When Ga3N2As in P3m1 is calculated with PBEsol, the cell volume V is 175.7 Å³ and the number of atoms in the cell is 12. When rhombohedral I4 La4 S1 Se1 in R-3m, #166 is calculated with r2SCAN+D4, the volume of the unit cell (hexagonal axes, Z = 3) is 1063 Å³ and the volume per atom is 35.44 Å³. We ran PBEsol on trigonal H3 Pt3 Si1 in P-3m1, #164 and found that its conventional cell volume (Z = 1) is 70.70 Å³. We ran PBEsol on monoclinic Cs1 Ga1 Se2 in C2/c, #15 and found that its volume of the conventional unit cell is 532.3 Å³ and its number of atoms in the cell is 16. When Cu3Au-type TiZn3 is calculated with LDA, the unit cell volume is 55.39 Å³, the number of formula units Z is 1 and the volume per atom is 13.85 Å³. When trigonal Cd3 S3 Te1 Zn1 in P3m1, #156 is calculated with PBEsol, the volume of the conventional unit cell is 203.9 Å³, the number of atoms in the cell is 8 and the volume per atom is 25.49 Å³. We ran r2SCAN on Ca3Y6Cu5Si5 in P-6m2 and found that its cell volume V (19 atoms) is 458.7 Å³ and its volume per atom is 24.14 Å³. When TiVMoN3 in R3 is calculated with PBEsol, the cell volume V (hexagonal axes, Z = 3) is 165.2 Å³. We ran r2SCAN on triclinic Ba2(SO4)2·H2O in P1, #1 and found that its volume of the unit cell (45 atoms) is 689.4 Å³ and its volume per atom is 15.32 Å³. We ran MACE-MPA-0 (machine-learned potential) on orthorhombic Mo1 O8 Sr4 W1 in Cmmm, #65 and found that its unit cell volume is 418.6 Å³ and its number of formula units Z is 2. We ran EAM (force field) on tetragonal Al4 Cu1 Ti1 in I4/mmm, #139 and found that its unit cell volume is 240.1 Å³ and its number of formula units Z is 2. When Sb in Pm-3m is calculated with r2SCAN, the cell volume V (1 atom) is 29.34 Å³. When orthorhombic Cs2 Hf1 O3 in Cmcm, #63 is calculated with r2SCAN, the volume of the unit cell is 516.7 Å³ and the number of atoms in the cell is 24. We ran r2SCAN on hexagonal Cr1 Tb6 Te2 in P-62m, #189 and found that its volume of the conventional unit cell is 251.2 Å³ and its number of formula units Z is 1. When orthorhombic Al1 B4 Mo1 in Immm, #71 is calculated with BEEF-vdW, the unit-cell volume is 103.6 Å³, the number of atoms in the cell is 12 and the volume per atom is 8.633 Å³. We ran r2SCAN on RbSc(SO4)2 in P-3c1 and found that its unit cell volume is 364.8 Å³ and its number of atoms in the cell is 24. We ran r2SCAN on cubic Co5 Ni3 in Im-3m, #229 and found that its unit cell volume is 174.9 Å³, its number of formula units Z is 2 and its volume per atom is 10.93 Å³. We ran r2SCAN on monoclinic Ba2 O5 U1 in C2/c, #15 and found that its volume of the conventional unit cell is 584.6 Å³ and its number of formula units Z is 4. When K4H3Br in Pm-3m is calculated with PBEsol, the cell volume V (8 atoms) is 222.7 Å³. We ran r2SCAN on CoSn4 in Ccce and found that its volume of the conventional unit cell (20 atoms) is 451.6 Å³. We ran r2SCAN+rVV10 on monoclinic Cl4 Os1 Sc4 in C2/c, #15 and found that its volume of the conventional unit cell is 776.2 Å³, its number of atoms in the cell is 36 and its volume per atom is 21.56 Å³. When cubic Sb1 Te3 Tl3 in P213, #198 is calculated with r2SCAN+rVV10, the cell volume is 968.2 Å³ and the number of atoms in the cell is 28. We ran vdW-DF3-opt1 on rhombohedral BZO in R-3, #148 and found that its unit-cell volume (hexagonal axes) is 483.7 Å³ and its number of atoms in the cell is 30. When In3Ga3Sb4As2 in P3m1 is calculated with r2SCAN, the conventional cell volume (Z = 1) is 358.4 Å³.